DFT results

VPt2Ga in P63/mmc; hybrid DFT (HSE06) (remark: doubtful: it includes the strain energy of another functional's geometry); formation enthalpy: -0.60 eV/atom
weberite-type La3TaO7 in Cmcm, p-type conduction; HSE06 + SOC; max. power factor/τ (T = 300 K): 7.9 ×10¹⁰ W/(m K² s); max. power factor/τ (T = 600 K): 17 ×10¹⁰ W/(m K² s); max. power factor/τ (T = 900 K): 20 ×10¹⁰ W/(m K² s)
WV2SiC4 in P3m1; PET-OMAD-S (machine-learned potential) (remark: without LO-TO splitting); highest phonon wavenumber at q = 0 (without LO–TO splitting): 753 cm^-1
C12H14Cl2N2O2 in C2/c; r2SCAN + SOC; VB spin splitting: 0.00 meV; valence-band linear Rashba/Dresselhaus spin-splitting coefficient: 0.00 eV Å; SOC-induced conduction-band spin splitting: 0.00 meV; conduction-band spin-splitting coefficient α: 0.00 eV Å
VPd3 in Pm-3m; SCAN; net magnetic moment μ: 0.34 μB per atom
NbP2S8 in P-4n2, (001) surface, ending in 2 S over P; DFT (r2SCAN); S surface-atom displacement along the outward normal, referenced to the slab center: 0.03 angstrom
amorphous MoSi; DFT (r2SCAN) (remark: a learned potential made the glass); specific mass: 7.10 g cm⁻³
Sr3ZnCoO6 in C2/c; r2SCAN+U; closest Co–O contact distance: 1.89 angstrom; closest Zn–O contact distance: 2.12 angstrom; closest Sr–O contact distance: 2.50 angstrom